Task: estimate the r2SCAN result for Mg2Pd9Zn [P4/mmm, #123].
Answer: absorption of a small sphere in water (400 to 700 nm) 17 μm²/μm³ and absorption of a small sphere in water (700 to 1350 nm) 5.1 μm²/μm³

Q: What does r2SCAN give for Ca4Pd5Sr [P4/mmm, #123]?
A: The absorption of a small sphere in water (400 to 700 nm) is 37 μm²/μm³ and the absorption of a small sphere in water (700 to 1350 nm) is 4.1 μm²/μm³.

Q: What does r2SCAN give for LaPRu2Si [I4mm, #107]?
A: The absorption of a small sphere in water (400 to 700 nm) is 14 μm²/μm³ and the absorption of a small sphere in water (700 to 1350 nm) is 7.6 μm²/μm³.

Task: estimate the r2SCAN result for BaSn [I41/amd, #141].
Answer: absorption of a small sphere in water (400 to 700 nm) 15 μm²/μm³ and absorption of a small sphere in water (700 to 1350 nm) 5.3 μm²/μm³

Q: What does r2SCAN give for Sr2Pd3InAs4 [P-4m2]?
A: The absorption of a small sphere in water (400 to 700 nm) is 20 μm²/μm³ and the absorption of a small sphere in water (700 to 1350 nm) is 8.9 μm²/μm³.

Task: estimate the r2SCAN result for Au6Ca5La [Cmmm, #65].
Answer: absorption of a small sphere in water (400 to 700 nm) 37 μm²/μm³ and absorption of a small sphere in water (700 to 1350 nm) 5.3 μm²/μm³

Task: estimate the r2SCAN+rVV10 result for BiSbSn4Te2 [P2/m, #10].
Answer: absorption of a small sphere in water (400 to 700 nm) 7.4 μm²/μm³ and absorption of a small sphere in water (700 to 1350 nm) 2.3 μm²/μm³

Q: What does r2SCAN give for BaIn2SnZn [Imm2, #44]?
A: The absorption of a small sphere in water (400 to 700 nm) is 13 μm²/μm³ and the absorption of a small sphere in water (700 to 1350 nm) is 4.5 μm²/μm³.

Task: estimate the r2SCAN result for SnZn11 [I41/amd, #141].
Answer: absorption of a small sphere in water (400 to 700 nm) 4.6 μm²/μm³ and absorption of a small sphere in water (700 to 1350 nm) 1.4 μm²/μm³

Task: estimate the r2SCAN result for Ga5Mg4Zn [P4/mmm, #123].
Answer: absorption of a small sphere in water (400 to 700 nm) 9.1 μm²/μm³ and absorption of a small sphere in water (700 to 1350 nm) 0.51 μm²/μm³

Task: estimate the r2SCAN result for BaPd5 [P6/mmm, #191].
Answer: absorption of a small sphere in water (400 to 700 nm) 18 μm²/μm³ and absorption of a small sphere in water (700 to 1350 nm) 5.0 μm²/μm³

Task: estimate the r2SCAN result for HfAg2Zn3 [P4/mmm].
Answer: absorption of a small sphere in water (400 to 700 nm) 24 μm²/μm³ and absorption of a small sphere in water (700 to 1350 nm) 2.9 μm²/μm³

Task: estimate the r2SCAN result for AlV2W [P4/mmm, #123].
Answer: absorption of a small sphere in water (400 to 700 nm) 9.6 μm²/μm³ and absorption of a small sphere in water (700 to 1350 nm) 4.1 μm²/μm³

Q: What does r2SCAN+rVV10 give for SrPb2As2 [R-3m]?
A: The absorption of a small sphere in water (400 to 700 nm) is 5.4 μm²/μm³ and the absorption of a small sphere in water (700 to 1350 nm) is 1.4 μm²/μm³.

Task: estimate the r2SCAN result for AlLaNNi [P4/nmm, #129].
Answer: absorption of a small sphere in water (400 to 700 nm) 19 μm²/μm³ and absorption of a small sphere in water (700 to 1350 nm) 14 μm²/μm³

Task: estimate the r2SCAN result for Ba2Zn4Ga3Ge [P-4m2].
Answer: absorption of a small sphere in water (400 to 700 nm) 16 μm²/μm³ and absorption of a small sphere in water (700 to 1350 nm) 6.7 μm²/μm³

Task: estimate the r2SCAN result for HSi3Y5 [P63/mcm, #193].
Answer: absorption of a small sphere in water (400 to 700 nm) 15 μm²/μm³ and absorption of a small sphere in water (700 to 1350 nm) 6.1 μm²/μm³

Q: What does r2SCAN give for Au3O2Rb9 [P-3m1, #164]?
A: The absorption of a small sphere in water (400 to 700 nm) is 7.5 μm²/μm³ and the absorption of a small sphere in water (700 to 1350 nm) is 22 μm²/μm³.

Task: estimate the r2SCAN result for CuGa4Pd3 [R3, #146].
Answer: absorption of a small sphere in water (400 to 700 nm) 13 μm²/μm³ and absorption of a small sphere in water (700 to 1350 nm) 4.4 μm²/μm³

Task: estimate the r2SCAN result for HfZn8 [I4/mmm, #139].
Answer: absorption of a small sphere in water (400 to 700 nm) 9.9 μm²/μm³ and absorption of a small sphere in water (700 to 1350 nm) 3.4 μm²/μm³

Task: estimate the r2SCAN result for Lu2Nb2O7 [Fd-3m, #227].
Answer: absorption of a small sphere in water (400 to 700 nm) 4.1 μm²/μm³ and absorption of a small sphere in water (700 to 1350 nm) 3.5 μm²/μm³

Q: What does r2SCAN give for CdGe2Nd2 [P4/mbm, #127]?
A: The absorption of a small sphere in water (400 to 700 nm) is 11 μm²/μm³ and the absorption of a small sphere in water (700 to 1350 nm) is 4.3 μm²/μm³.

Task: estimate the r2SCAN result for Y5Ru3 [I4/mcm].
Answer: absorption of a small sphere in water (400 to 700 nm) 12 μm²/μm³ and absorption of a small sphere in water (700 to 1350 nm) 4.5 μm²/μm³

Q: What does r2SCAN+rVV10 give for K2Tl2Te2Se [C2/m]?
A: The absorption of a small sphere in water (400 to 700 nm) is 20 μm²/μm³ and the absorption of a small sphere in water (700 to 1350 nm) is 2.4 μm²/μm³.